Computed values

PrNiHg(0 1 0) (Cmcm, orthorhombic) (no spin) was studied in r²SCAN, where its surface energy equals 0.81 J/m2.